DFT results

| crystal | symmetry | case | functional | remark | result | measured |
|---|---|---|---|---|---|---|
| CaMgF$_4$ | Cmc2$_1$ | - | r²SCAN | - | net magnetic moment μ 0.00 Bohr magnetons per atom | - |
| LaCl | R-3m | - | r2SCAN+rVV10 | - | ΔE$_f$ -1.82 eV/atom | - |
| PbLuAgS$_3$ | Cmc2$_1$ | - | rev-vdW-DF2 | - | ΔE$_f$ -1.06 eV/atom | - |
| 2H-LiNbS$_2$ | - | - | r2SCAN+rVV10 | - | D$_{calc}$ 4.34 g/cm3; energy relative to competing phases -66 meV atom⁻¹; atomization energy per atom 5.16 eV/atom | - |
| SnGeBi4Te8 | C2/m | sheet, 1 layer | r2SCAN+rVV10 | - | cleavage energy E$_{cl}$ 0.30 J/m² | - |
| rock-salt KF | - | (001) biaxial strain, ε = -1% | GGA-PBEsol | - | lowest q = 0 optical phonon frequency ν$_{opt}$ (minus sign if imaginary) 174.7 1/cm | - |
| CeCr$_3$Re$_4$O$_{12}$ | Im-3 | - | r2SCAN+U | the magnetic order is undecided | net magnetic moment μ 0.24 Bohr magnetons per atom | - |
| KIrS$_2$ | R-3m | temperature: 300 | Boltzmann equation in PET-MAD, on a structure that the potential relaxed and DFT didn't | - | average κ$_L$ at room temperature (MLIP, BTE) 15.10 W/m-K; lattice thermal conductivity (LTC) along the highest-LTC direction, MLFF-based BTE, 300 K 20.98 W/m-K; phonon thermal conductivity κ$_{ph}$ in the direction where it is lowest, from the Boltzmann equation with an ML potential at room temperature 3.33 W/m-K; ratio of maximum to minimum directional lattice thermal conductivity at room temperature from the Boltzmann transport equation with a machine learning interatomic potential 6.31; directionally averaged lattice thermal conductivity κ$_L$ of the isotopically pure crystal at room temperature from the phonon BTE with an ML potential 15.32 W/m-K; average phonon linewidth as a percentage of frequency at room temperature from a BTE calculation with a machine learning potential (MLP) 0.9 % | - |
| Nb3MoN4 | P-6m2 | - | GGA-PBEsol | - | lowest q = 0 optical phonon frequency ν$_{opt}$ (minus sign if imaginary) 113.0 1/cm; basal-plane resistivity due to electron-phonon scattering at room temperature 25.75 μΩ-cm; phonon contribution to the c-axis resistivity at room temperature 104.6 μΩ-cm; λ 0.421; electron mean free path λ (300 K) 6.027 nm | - |
| KCu2VSe4 | Ama2 | - | HSE | - | computed E$_{gap}$ 1.71 eV | - |
| GeB$_4$O$_7$ | P1 | - | r²SCAN | - | D$_{calc}$ 3.72 g/cm3; energy relative to competing phases 36 meV atom⁻¹; atomization energy per atom 6.36 eV/atom | - |
| NaNiCo$_2$O$_6$ | C2/m | - | r2SCAN+U | - | D$_{calc}$ 4.26 g/cm3; energy relative to competing phases 53 meV atom⁻¹ | - |
| LiSr$_2$Ir$_3$ | R-3m | - | r²SCAN | - | computed E$_{gap}$ 0.00 eV | - |
| K$_3$SbSe$_3$ | R3c | - | r²SCAN | - | D$_{calc}$ 3.36 g/cm3; energy relative to competing phases 18 meV atom⁻¹; atomization energy per atom 2.93 eV/atom | - |
| Ca$_3$Cu | Pnma | - | GGA-PBE | - | D$_{calc}$ 2.35 g/cm3; atomization energy per atom 2.38 eV/atom; density of states at the Fermi energy 0.96 per eV per atom | - |
| InTeCl | Pnnm | - | HSE06+D3 | - | net magnetic moment μ 0.00 Bohr magnetons per atom | - |
| AcTe | Fm-3m | - | PBEsol, harmonic | - | minimum PBEsol ω$_{opt}$ at Γ (< 0 if imaginary) 137 1/cm; highest zone-centre vibrational frequency in PBEsol neglecting LO–TO splitting 137 1/cm; min ω$_{ph}$(q) over cell-doubling q (PBEsol, < 0 if imaginary) 33 1/cm; largest imaginary phonon frequency from PBEsol (shown as negative, 0 if none) 0 1/cm; maximum phonon frequency (PBEsol) 137 1/cm; average phonon wavenumber in GGA-PBEsol 89 1/cm | - |
| Y6TeO12 | R-3 | - | r²SCAN | - | ΔE$_f$ -3.40 eV/atom | - |
| ZrNb$_2$N$_4$ | P4/mmm | - | r²SCAN | - | D$_{calc}$ 6.51 g/cm3; density of states at the Fermi energy 0.345 per eV per atom | - |
| SrF$_2$ | Fm-3m | in the HgF$_2$ lattice | GGA-PBEsol | doubtful | orientationally averaged effective hole mass (harmonic average) 1.895 m_e | - |
| wurtzite SiC | - | under 6 GPa pressure | Vashishta (force field) | - | lowest q = 0 optical phonon frequency ν$_{opt}$ (minus sign if imaginary) 262.2 1/cm | - |
| Ga$_3$AlSb$_4$ | P-43m | - | GW (G0W0@PBEsol) | - | computed E$_{gap}$ 0.89 eV | - |
| LiSb$_2$Te | P4/mmm | - | r2SCAN+rVV10 | - | spectral width of the transparent region above the lowest plasmon frequency 0.00 eV; hyperbolic bandwidth 0.00 eV; chroma C* 0.00; L* value 98; a* (+ red, − green) 0.00; b* 0.00 | - |
| pyrochlore TlTaO$_3$ | - | - | GGA-PBE | - | volume 15.6 Å^3/atom | - |
| Cd3HgS4 | P-43m | - | PET-OMAD-S (machine-learned potential) | - | Hill-averaged shear modulus G$_H$ 16.32 GPa; Hill-averaged Young's modulus 44.86 GPa; energy of mixing ΔE$_{mix}$ (reference states: HgS and CdS, both in space group F-43m) 2.110 meV atom⁻¹; Hill-averaged Poisson ratio 0.375; speed of sound (longitudinal, polycrystalline) 3.828 km s⁻¹; S-wave velocity of the polycrystalline material 1.713 km s⁻¹ | - |
| TaNbMoC$_2$ | R3m | - | PET-OMat-S (machine-learned potential) | - | second-order elastic constant C$_{44}$ 105.1 GPa; Hill-averaged Poisson ratio 0.298; speed of sound (longitudinal, polycrystalline) 6.424 km s⁻¹; S-wave velocity of the polycrystalline material 3.444 km s⁻¹; θ$_D$ from elastic constants 492.8 K | - |
| H4FeO2Cl2 | C2/m | (110) surface, 17.3 Å film | r²SCAN | doubtful: the cell isn't fully relaxed | electron work function 4.26 eV | - |
| YBi$_3$(AsO$_4$)$_4$ | P-4 | - | DD-r2SCANH with spin-orbit coupling | - | computed E$_{gap}$ 4.84 eV | - |
| Si2P2Se | Cmc21 | - | r²SCAN | - | D$_{calc}$ 3.06 g/cm3; energy relative to competing phases 31 meV atom⁻¹; atomization energy per atom 3.97 eV/atom | - |
| zeta′-Au$_5$Sn | - | - | PBE+rVV10L | - | N(E) within ~0.2 eV of E$_F$ 0.273 states/eV per atom | - |
| t-ZrO$_2$ | - | +2% uniaxial deformation along [110] | GGA-PBE | - | computed E$_g$ (direct) 4.024 eV | ZrO2 (tetragonal, P42/nmc): smallest direct gap = 5.87 eV (film, nanostructure, 5 nm layers in Al2O3 nanolaminate, Al2O3 absorption subtracted, optical transmission and reflection) |
| BaHgIn$_3$ | I4mm | - | r2SCAN+rVV10 | - | volume 28.8 Å^3/atom | - |